Simulation summary

| compound | space group | functional | transverse wave speed c_T in a polycrystalline solid [km s⁻¹] | θ_D from the mean sound velocity [K] |
|---|---|---|---|---|
| monoclinic GaAlO3 | No. 12 | PET-OMAD-S (machine-learned potential) | 4.216 | 648.0 |
| Al8GaScN10 | No. 8 | PET-MAD-S 1.6 (machine-learned potential) | 5.640 | 840.6 |
| Nb3VCu8 | C2/m | PET-OMat-S (machine-learned potential) | 2.117 | 298.3 |
| Sn3ZrO8 | No. 71 | DFT (r2SCAN) | 3.890 | 559.3 |